Formula	Space group	System	Functional	Remark	Computed energy gap [eV]	lab value
monoclinic Ta₂O₉Se₂	C2/m	-	HSE06	-	4.1	-
Sc2GaAlN4	I-4	+1.5% uniaxial strain along [110]	HSE06	-	4.0	-
monoclinic cerium gadolinium nitride CeGd₃N₄	P2/c	-	r2SCAN	-	0.0	-
W2Mo2Te3S3Se2	Pm	-	OFR2	-	0.8	-
titanite-type CaGe2O5	C2/c	-	HSE06	-	4.6	-
Cs3Rb3BaI8	R-3m	-	r²SCAN+rVV10	-	4.5	-
rhombohedral CaNaSeCl	R3m	same cell size and shape as NaSrSeCl	DD-r²SCANH	-	4.7	-
trigonal Cm₂SiCl₂	P3̄m1	-	HSE06	-	0.4	-
tetragonal intermetallic Co₃Al₄	I4/mmm	(001)-plane biaxial strain: +1.5%, cell clamped out of plane	HSE06	-	0.0	-
monoclinic tungsten oxide W₁₈O₄₉	P2/m	+1.5% (001) biaxial strain	MS-PBEl	-	0.0	-
monoclinic sodium rhodium fluoride Na₃RhF₆	P2₁/c	-	r2SCAN	-	2.8	-
orthorhombic intermetallic CrFePd₈Au₂	Fmmm	-	HSE06	not the ground state	0.0	-
(010)-oriented monoclinic Al₂NP surface	Cm	t_film = 5.2 Å	HSE06	-	1.7	-
triclinic C₁₈H₄F₄N₄S₄	P1̄	external pressure of 3 GPa	revM06	-	3.1	-
MgAl2Te4	R-3m	-	r²SCAN+rVV10	-	1.1	-
C2SiGe3	Imm2	-	HSE06	-	0.0	-
AlSb2S4Br	C2/m	-	HSE06	-	1.9	-
monoclinic PtPdSi₂S₆	Cm	-	LDA	-	1.1	-
tetragonal AgGeSeF	P4/nmm	-	N12	-	1.0	-
orthorhombic intermetallic Ac₃AgHg₂	Cmmm	-	r2SCAN	-	0.0	-
hexagonal Gd₂O₃	P3̄m1	-	HISS	doubtful: the k-points may have missed a band edge, or a crossing of bands	6.3	Gd2O3 (cubic, Ia-3): band gap = 5.4 eV
hexagonal strontium calcium arsenide Sr₂Ca₃As₃	P6₃/mcm	-	HSE06	-	0.0	-
orthorhombic indium iridium sulfide InIrS	Pmn2₁	-	HSE06	-	0.9	-
tetragonal indium selenide In₂Se₃	I4₁md	-	HSE06	-	2.3	In2Se3 (phase not stated): band gap = 1.25 eV (298 K)
Ti6CrCo5	Cmmm	-	r2SCAN	-	0.0	-
(100)-oriented tetragonal Ga₅As₄Sb surface	I4̄	t_film = 13.6 Å	sX-LDA	-	1.2	-
orthorhombic GdNaCs₂HF₅	Amm2	-	HSE06	-	5.0	-
tetragonal gallium nitride GaN₃	I4/mcm	-	HSE06	-	1.3	-
monoclinic ScSbO₄	P2₁/c	-	HSE06	-	4.6	-
cubic intermetallic Ni₂InSn₃	Pn3̄m	-	PBEsol	-	0.0	-
W2Fe6SiGe3	I4mm	+2.4% biaxial strain in the (001) plane	vdW-DF-cx	-	0.0	-
hexagonal zirconium lead carbide Zr₃PbC₂	P6₃/mmc	-	HSE06	-	0.0	-